Simulation summary

compound	symmetry	system	functional	remark	magnetic moment per atom [μB/atom]
cubic Mo2CaO4	Fd-3m	-	r²SCAN+U	-	0.00
tetragonal Pt14NiMo	P4/mmm	-	r2SCAN	-	0.00
trigonal AgKGeF6	P312	-	HSE06	-	0.00
hexagonal WIn2N2	P-6m2	-	r2SCAN	-	0.00
Li2NiO2	P-3m1	-	r2SCAN	-	0.00
monoclinic Na2Sr3O8	C2/m	-	HSE06	-	0.00
orthorhombic Fe4Mn2Ge2C	Fmmm	-	r2SCAN	-	0.00
LiAg2AsO4	P-42c	-	r2SCAN	-	0.00
orthorhombic Pt2FeCr	Pmm2	-	r2SCAN	not the ground state	1.58
rhombohedral VIn3O6	R-3	-	r²SCAN+U	the magnetic order is undecided	0.20
Zr4Co7Si6	Im-3m	-	r2SCAN	-	0.05
rhombohedral GaNiF6	R-3	AFM stacking of FM (10-11) layers	PBEsol	-	0.00
triclinic Cu2NbV3P6O24	P1	-	r²SCAN+U	-	0.11
orthorhombic IrDyGe	Pnma	-	r2SCAN	4f moments left out	0.00
CdTeO4	Pbcn	-	r2SCAN	-	0.00
tetragonal PtCo2Ni	P4/mmm	-	mBEEF	-	1.29
CmSi2	I41/amd	-	PBEsol+SOC	-	1.98
rhombohedral Ga7Cs2Te	R-3m	-	r²SCAN+rVV10	-	0.00
orthorhombic MnMg2BiO6	Cmcm	-	r²SCAN+U	-	0.00
tetragonal Sn2CuPd6	P4_2/mnm	-	r2SCAN	-	0.00
rhombohedral NpPaO4	R-3m	-	r2SCAN	-	0.00
U3Al2Si3	I4cm	-	r2SCAN	-	0.00
TiIrAg2	P4/mmm	-	PBEsol	-	0.16
monoclinic Co8RhIrRu4	Pm	-	r2SCAN	-	1.20